Computed values

MgCd3Te4 (space group Cm)
functional: PET-OMAD-S (machine-learned potential)
directionally averaged linear coefficient of thermal expansion (CTE) at 300 K: 4.195 ppm/K
thermodynamic Grüneisen parameter γ_th at 300 K: 0.413
isobaric heat capacity at 300 K: 193.44 J/(mol K)
entropy at 298.15 K: 366.24 J/(mol K)

alpha-gallium fluoride (GaF3)
functional: PBEsol, harmonic
S_vib (298 K, PBEsol): 87.6 J/(mol K)
PBEsol-calculated frequency of the lowest-lying cell-doubling phonon (negative for an unstable mode): 78 cm^-1
PBEsol maximum zone-center phonon frequency without the nonanalytic term: 639 cm^-1
PBEsol mean phonon frequency ⟨ω⟩: 300 cm^-1
phonon zero-point energy (ZPE) with the PBEsol functional: 55.8 meV per atom
ratio of upper to lower edge frequency of the lowest phonon band gap (PBEsol, 1 if no gap): 1
experiment: standard entropy = 96 J/(mol K) (298 K)

Al1 B1 N2 (space group No. 115)
functional: PBEsol
entropy at 298.15 K: 29.944 J/(mol K)

Cu3Au-type ZrIr3
functional: PET-OMAD-S (machine-learned potential)
lowest zone-center optical phonon frequency (negative if imaginary): 137.6 cm^-1
directionally averaged linear coefficient of thermal expansion (CTE) at 300 K: 7.101 ppm/K
thermodynamic Grüneisen parameter γ_th at 300 K: 2.147
isobaric heat capacity at 300 K: 96.64 J/(mol K)
entropy at 298.15 K: 139.60 J/(mol K)

Ca1 H6 Sc1 Tc1 (space group No. 216)
functional: r²SCAN, harmonic
ω_upper/ω_lower of the lowest phonon gap (r2SCAN, 1 if none): 1.27
zero-point energy E_ZP from r2SCAN phonons: 137.2 meV per atom
S_vib(298 K, r2SCAN): 117.0 J/(mol K)
constant-volume heat capacity at 298 K (r2SCAN, harmonic approximation): 117.0 J/(mol K)

hcp Mg (space group P63/mmc), at 2 GPa
functional: PBEsol
lowest zone-center optical phonon frequency (negative if imaginary): 134.2 cm^-1
directionally averaged linear coefficient of thermal expansion (CTE) at 300 K: 18.49 ppm/K
CTE perpendicular to c at 300 K: 16.94 ppm/K
thermodynamic Grüneisen parameter γ_th at 300 K: 1.394
isobaric heat capacity at 300 K: 24.07 J/(mol K)
entropy at 298.15 K: 29.86 J/(mol K)
experiment: Mg (P63/mmc) at ambient pressure: linear thermal expansion coefficient = 25 10⁻⁶/K (293 K), linear thermal expansion coefficient = 27.1 10⁻⁶/K (in the basal plane, 293 K), heat capacity = 24.9 J/(mol K) (293 to 324 K, mean over temperature range); Mg (hcp, P63/mmc) at ambient pressure: standard entropy = 32.7 J/(mol K) (298 K); Mg (hexagonal, P63/mmc) at ambient pressure: Grüneisen parameter = 1.51 (298 K)

Al1 Cu4 Li2 Si1 (space group No. 123)
functional: r²SCAN, harmonic
ω_upper/ω_lower of the lowest phonon gap (r2SCAN, 1 if none): 1.58
zero-point energy E_ZP from r2SCAN phonons: 45.0 meV per atom
S_vib(298 K, r2SCAN): 216.8 J/(mol K)

rocksalt tin selenide (SnSe)
functional: PBEsol
directionally averaged linear coefficient of thermal expansion (CTE) at 300 K: 20.26 ppm/K
thermodynamic Grüneisen parameter γ_th at 300 K: 2.178
isobaric heat capacity at 300 K: 50.94 J/(mol K)
entropy at 298.15 K: 93.76 J/(mol K)
experiment: SnSe (Pnma): heat capacity = 50.6 J/(mol K) (298.15 K), standard entropy = 88.7 J/(mol K) (298 K)

LiZnP (space group F-43m)
functional: PBEsol
lowest zone-center optical phonon frequency (negative if imaginary): 236.0 cm^-1
directionally averaged linear coefficient of thermal expansion (CTE) at 300 K: 15.00 ppm/K
thermodynamic Grüneisen parameter γ_th at 300 K: 1.345
isobaric heat capacity at 300 K: 66.12 J/(mol K)
entropy at 298.15 K: 73.44 J/(mol K)

Cu1 Rb1 Se1 (space group No. 194), element: Cu
functional: PBEsol, harmonic
ratio of upper to lower edge frequency of the lowest phonon band gap (PBEsol, 1 if no gap): 1.2
phonon zero-point energy (ZPE) with the PBEsol functional: 20.9 meV per atom
S_vib (298 K, PBEsol): 129.9 J/(mol K)
harmonic C_v(298 K) from PBEsol: 72.6 J/(mol K)
PBEsol copper phonon band center: 128 cm^-1
1D u_rms (Cu, 298 K, PBEsol): 0.115 Å

Os (space group P63/mmc), at 3 GPa
functional: PBEsol
entropy at 298.15 K: 31.38 J/(mol K)
experiment: Os (hcp, P63/mmc) at ambient pressure: standard entropy = 32.635 J/(mol K) (298.15 K)

F1 N1 O4 Si3 (space group No. 8)
functional: PBEsol, harmonic, at constant volume
harmonic C_v(298 K) from PBEsol: 135.9 J/(mol K)

ErNb3C4 (space group R-3m)
functional: r²SCAN, harmonic
ω_upper/ω_lower of the lowest phonon gap (r2SCAN, 1 if none): 1.65
zero-point energy E_ZP from r2SCAN phonons: 66.3 meV per atom
S_vib(298 K, r2SCAN): 155.2 J/(mol K)

CsCl-type cobalt aluminide (CoAl), pressure: 3 GPa
functional: PBEsol
directionally averaged linear coefficient of thermal expansion (CTE) at 300 K: 8.433 ppm/K
thermodynamic Grüneisen parameter γ_th at 300 K: 1.629
isobaric heat capacity at 300 K: 43.48 J/(mol K)
entropy at 298.15 K: 41.06 J/(mol K)
experiment: CoAl (cubic, Pm-3m) at ambient pressure: standard entropy = 54.4 J/(mol K) (298 K)

Au1 Cs3 I6 Li2 (space group No. 36)
functional: a learned potential, harmonic, on a structure that the potential relaxed and DFT didn't
ω_upper/ω_lower of the lowest phonon gap (MLIP, 1 if none): 1.72
zero-point energy from a machine-learned potential: 18.2 meV per atom
MLIP vibrational entropy S_vib at 298 K: 648 J/(mol K)

Na3RhSi (space group P4/nmm)
functional: a learned potential, harmonic, at constant volume, on a structure that the potential relaxed and DFT didn't
harmonic vibrational heat capacity at T = 298 K using a machine-learning force field (MLFF): 116.5 J/(mol K)